We ran r²SCAN on orthorhombic KP4N7 (No. 62) and found that its unit cell volume (Z = 4) is 565.0 Å³.
We ran PBEsol on orthorhombic Zr3MoSi2 (No. 42) and found that its unit cell volume (24 atoms) is 417.9 Å³.
When tetragonal GeBiO2I (No. 107) is calculated with HSE06, the unit cell volume (10 atoms) is 208.6 Å³.
We ran PET-MAD-S 1.6 (machine-learned potential) on orthorhombic RuNiSnSi (No. 31) and found that its unit cell volume (8 atoms) is 124.0 Å³.
When tetragonal Cr2Pd4Ge (No. 139) is calculated with PBE, the unit cell volume (Z = 2) is 219.0 Å³.
We ran r²SCAN on tetragonal Cu2SiSe4 (No. 121) and found that its unit cell volume (Z = 2) is 309.2 Å³ and its volume per atom is 22.08 Å³.
When cubic RbPbRhF6 (No. 216) is calculated with PET-MAD-S 1.6 (machine-learned potential), the unit cell volume is 529.7 Å³, the number of formula units Z is 4 and the volume per atom is 14.71 Å³.
We ran PBEsol on rhombohedral Al3B2P3As2 (No. 160) and found that its unit cell volume (hexagonal axes, 30 atoms) is 530.2 Å³.
When orthorhombic Ti2N2O (No. 36) is calculated with SevenNet-l3i5 (machine-learned potential), the unit cell volume is 335.3 Å³, the number of atoms in the cell is 20 and the volume per atom is 16.77 Å³.
We ran Stillinger-Weber (force field) on Zn3S2Te (P3m1) and found that its unit cell volume is 137.3 Å³ and its number of formula units Z is 1.
We ran optB86b-vdW on CdI2-type VCl2 and found that its unit cell volume is 61.35 Å³ and its number of formula units Z is 1.
We ran r²SCAN on half-Heusler LiMgBi (F-43m) and found that its unit cell volume (Z = 4) is 309.7 Å³.
We ran PBEsol on tetragonal Sr2NbTiO6 (No. 123) and found that its unit cell volume is 124.2 Å³ and its number of formula units Z is 1.
When NaGaTe2 (Fdd2) is calculated with r2SCAN+rVV10, the unit cell volume is 1002 Å³ and the number of formula units Z is 8.
When orthorhombic Mo3Ga4 (No. 71) is calculated with PET-OMat-S (machine-learned potential), the unit cell volume is 215.6 Å³ and the number of formula units Z is 2.
We ran PET-OMAD-S+D3(BJ) (machine-learned potential) on monoclinic ordered As2S1.5Te1.5 (No. 8) and found that its unit cell volume (20 atoms) is 443.3 Å³.